RuSi3 (C2/c) was studied in DFT (r2SCAN), where its total spin moment per formula unit equals 0.00 μB. MnTaO3F (P-1) was studied in r2SCAN+U, where its total spin moment per formula unit equals 0.00 μB. Within DFT (r2SCAN), Fe8Ge2Si9 (Cmmm) is found to have a total spin moment per formula unit of 0.08 μB. CaCuNiTe3 (P3m1) was studied in DFT (r2SCAN) (remark: the magnetic order is undecided), where its total spin moment per formula unit equals 0.00 μB.